Simulation summary

1. Sn6Mn6Mg [P6/mmm]: r2SCAN D_calc 6.97 g/cc, E_hull (compound itself excluded from the hull) 37 meV/atom, cohesive energy 3.17 eV per atom, DOS at EF 0.50 per eV per atom
2. Li3In [P63/mmc]: PBE D_calc 2.98 g/cc, E_hull (compound itself excluded from the hull) 32 meV/atom, cohesive energy 2.01 eV per atom, DOS at EF 0.47 per eV per atom
3. Ba2HgBi [Fm-3m]: r2SCAN+rVV10 D_calc 7.63 g/cc, E_hull (compound itself excluded from the hull) 62 meV/atom, cohesive energy 2.83 eV per atom, DOS at EF 0.91 per eV per atom
4. CoBaSi2O6 [I4/mmm]: r2SCAN+rVV10 D_calc 4.28 g/cc, cohesive energy 6.14 eV per atom
5. Ga3Mg2Li [P63/mmc]: r2SCAN D_calc 4.14 g/cc, cohesive energy 2.41 eV per atom, DOS at EF 0.315 per eV per atom
6. Li2B2O [R-3m]: PBE D_calc 2.26 g/cc, E_hull (compound itself excluded from the hull) 539 meV/atom, cohesive energy 4.42 eV per atom, DOS at EF 0.15 per eV per atom
7. AlPt2Tb [R-3m]: PBE D_calc 13.13 g/cc, DOS at EF 0.32 per eV per atom
8. Mn2ZnCl6 [Pnnm]: r2SCAN+U+rVV10 D_calc 3.33 g/cc, E_hull (compound itself excluded from the hull) 29 meV/atom
9. VNBr2 [C2/m]: r2SCAN+rVV10 D_calc 4.12 g/cc, E_hull (compound itself excluded from the hull) 6 meV/atom, cohesive energy 4.19 eV per atom
10. Fe4YGe2 [Pnnm]: r2SCAN D_calc 7.20 g/cc, E_hull (compound itself excluded from the hull) 42 meV/atom, cohesive energy 4.66 eV per atom, DOS at EF 0.47 per eV per atom
11. CuZrSi2 [Imm2], ISPIN = 1: r2SCAN D_calc 5.54 g/cc, cohesive energy 5.21 eV per atom, DOS at EF 0.334 per eV per atom
12. HfMgSr3O6 [R-3c]: r2SCAN D_calc 5.87 g/cc, E_hull (compound itself excluded from the hull) 89 meV/atom, cohesive energy 5.97 eV per atom